DFT results

- BaNi2TiO6 (P1): r2SCAN+U crystal density 5.39 g/cm³, energy above the convex hull of competing phases 45 meV per atom
- MgAs₂ (No. 98): PET-OMat-S (machine-learned potential) elastic modulus C44 21.28 GPa, highest Γ-point phonon frequency of the simulation cell 270.1 cm^-1, Poisson's ratio (Voigt–Reuss–Hill average) 0.314
- AlCuCoZr (No. 216): r2SCAN CIELAB lightness 73, CIELAB a* -1, color parameter b* 2, C* 2
- Na2CdSe2 (P3m1): r2SCAN+rVV10 energy above the convex hull 32 meV per atom, cohesion energy 2.84 eV per atom, crystal density 4.28 g/cm³